{"compound": "CdCoO₂", "space_group": "P4/nmm", "method": "HSE", "remark": "not the ground state; doubtful: it includes the strain energy of another functional's geometry", "E_f [eV per atom]": -0.99}
{"compound": "TiVMn₃Sn", "space_group": "P3m1", "method": "GGA-PBEsol", "E_f [eV per atom]": -0.16}
{"compound": "Rb₂PtUO₆", "space_group": "Fm3̄m", "method": "r²SCAN", "E_f [eV per atom]": -2.13}
{"compound": "TlCeP₂Se₆", "space_group": "P2₁/c", "method": "r²SCAN+rVV10", "E_f [eV per atom]": -0.79}
{"compound": "Ca2MgPt4Sb3", "space_group": "P-4m2", "method": "r²SCAN", "E_f [eV per atom]": -0.86}
{"compound": "ordered Mg₀.₅Cd₀.₅Se", "space_group": "Pna2₁", "method": "HSE", "E_f [eV per atom]": -1.09}
{"compound": "BaLaCuS₂Se", "space_group": "Cmcm", "method": "PET-MAD-S 1.6 (machine-learned potential)", "E_f [eV per atom]": -1.97}
{"compound": "orthorhombic germanium disulphide", "space_group": "Fdd2", "method": "BEEF-vdW", "E_f [eV per atom]": -0.34, "measured": "GeS2 (phase not stated): formation enthalpy = -0.4332 eV/atom (298 K)"}
{"compound": "Ba₂SeH₂", "space_group": "P3̄m1", "method": "r²SCAN", "E_f [eV per atom]": -1.31}
{"compound": "Pt₃VSe₂Te₆", "space_group": "P3m1", "method": "r²SCAN+rVV10", "E_f [eV per atom]": -0.15}
{"compound": "Zr₈CrFe₂Pt", "space_group": "C222", "method": "MACE-MPA-0 (machine-learned potential)", "E_f [eV per atom]": -0.20}
{"compound": "Fe₇Pd₉", "space_group": "I4/mmm", "method": "HSE", "remark": "not the ground state", "E_f [eV per atom]": -0.40}
{"compound": "CaZrCu₂", "space_group": "P4/mmm", "method": "GGA-PBEsol", "E_f [eV per atom]": -0.07}
{"compound": "NbAl₂C₂", "space_group": "R3̄m", "method": "r²SCAN", "E_f [eV per atom]": -0.26}
{"compound": "RuSiTe₄", "space_group": "P2₁/c", "system": "1:1 superlattice", "method": "r²SCAN", "E_f [eV per atom]": -0.03}
{"compound": "HfNb₂C₂N", "space_group": "P3m1", "method": "PET-OMat-S (machine-learned potential)", "E_f [eV per atom]": -0.93}
{"compound": "SrGdZn₂Ga₂", "space_group": "P3̄m1", "method": "GGA-PBEsol", "E_f [eV per atom]": -0.51}
{"compound": "Y₂Ti₂Ga₂B", "space_group": "C2/m", "method": "LDA", "remark": "doubtful: it includes the strain energy of another functional's geometry", "E_f [eV per atom]": -0.32}
{"compound": "NiTeSe2", "space_group": "P1", "method": "r²SCAN", "E_f [eV per atom]": -0.14}
{"compound": "Ag₂ZnAlF₇ weberite", "method": "r²SCAN", "E_f [eV per atom]": -2.57}
{"compound": "SrNbVO6", "space_group": "P21/c", "method": "r²SCAN", "E_f [eV per atom]": -2.97}
{"compound": "K₂Na₂SnO₄", "space_group": "C2/m", "method": "HSE", "E_f [eV per atom]": -1.43}
{"compound": "Cu₂CoGaO₄", "space_group": "P3̄m1", "method": "r²SCAN+U", "E_f [eV per atom]": -1.31}
{"compound": "RbCuC₂", "space_group": "P4/mmm", "method": "HSE", "E_f [eV per atom]": 0.24}